DFT results

## tetragonal HgZnSi2As4 (I-4, #82)
QSGW results
Eg^dir (QSGW): 1.85 eV